{"formula": "MnIn2SbO8", "sg": "Cmmm", "xc": "r2SCAN+U", "ωp [eV]": 0.48, "r.m.s. Fermi speed [×10⁵ m/s]": 0.92, "ρλ [×10⁻¹⁶ Ω m²]": 206, "minimum plasma frequency [eV]": 0.38, "largest principal plasma frequency [eV]": 0.57, "product of resistivity and electron mean free path along the most favourable axis [×10⁻¹⁶ Ω m²]": 156}
{"formula": "MgMoF5", "sg": "C2/c", "case": "neutral Mg-on-Mo antisite, 28-atom cell", "xc": "DD-r2SCANH", "remark": "not the ground state; doubtful", "computed width of the largest electronic gap close to EF [eV]": 4.016}
{"formula": "RuTa2O7F", "sg": "Cmmm", "xc": "r²SCAN", "shear modulus G [GPa]": 123, "tensile modulus [GPa]": 314, "ν": 0.28, "density [g/cm^3]": 7.66, "modulus of hydrostatic compression [GPa]": 239, "universal elastic anisotropy (AU)": 1.4}
{"formula": "ZnTi4N2S", "sg": "P-6m2", "xc": "r²SCAN", "bulk modulus B [GPa]": 165}
{"formula": "marcasite FeS2", "xc": "r2SCAN + spin-orbit coupling", "remark": "The undoped crystal's own electrons and holes change the coefficient by 10 μV/K or more up to 10¹⁸ per cm³ at 900 K, and the second set's often at heavier doping and lower temperature too. Those values hang on the gap, and on giving electrons and holes the same relaxation time. r2SCAN usually makes a gap too narrow. HSE06 gives these bands a gap of 2.23 eV", "intrinsic Seebeck coefficient along the a axis at 900 K [μV K⁻¹]": -174, "Seebeck coefficient along b at zero doping and T = 600 K [μV K⁻¹]": -226, "Seebeck coefficient along b at zero doping and T = 900 K [μV K⁻¹]": -242, "Seebeck coefficient Sc of the undoped material at 600 K [μV K⁻¹]": -235, "Seebeck coefficient Sc of the undoped material at 900 K [μV K⁻¹]": -171}
{"formula": "CaLa4Y5", "sg": "C2/m", "xc": "r²SCAN", "La 5d PDOS per atom integrated over occupied states": 2.5, "normalized first moment of the occupied La 5d projected density of states about EF [eV]": -0.99, "La 4f PDOS per atom integrated over occupied states": 0.1, "normalized first moment of the occupied La 4f projected density of states about EF [eV]": -0.63, "Y 4d PDOS per atom integrated over occupied states": 1.9, "normalized first moment of the occupied Y 4d projected density of states about EF [eV]": -0.89}
{"formula": "V6O5F19", "sg": "P1", "xc": "HSE06", "computed min. direct gap [eV]": 3.50}
{"formula": "W2Nb2SSe7", "sg": "P3m1", "xc": "LDA", "computed band gap Eg [eV]": 0.0}
{"formula": "TiSb2", "sg": "Pnma", "xc": "r²SCAN", "ε2^inter(3 eV)": 30, "ε2^inter(5 eV)": 11}
{"formula": "H3SBr", "sg": "R3m", "case": "+3% [1-100] uniaxial strain", "xc": "HSE06+D3", "atomic volume [Å^3/atom]": 16}
{"formula": "beta-ZrNBr", "case": "C-for-N substitution", "xc": "r2SCAN+rVV10 with HSE06 band edges", "remark": "further charges may be stable", "(3+/2+) thermodynamic transition level above the valence band edge [eV]": 0.25, "(3+/2+) thermodynamic transition level below the conduction band edge [eV]": 2.11, "(2+/0) thermodynamic transition level above the valence band edge [eV]": 0.89, "(2+/0) thermodynamic transition level below the conduction band edge [eV]": 1.47, "(0/−) thermodynamic transition level above the valence band edge [eV]": 0.90, "(0/−) thermodynamic transition level below the conduction band edge [eV]": 1.47}
{"formula": "Ca2Pt5Ga4", "sg": "Fmmm", "xc": "r²SCAN", "density of states at the Fermi level with spin-orbit coupling [per eV per atom]": 0.28}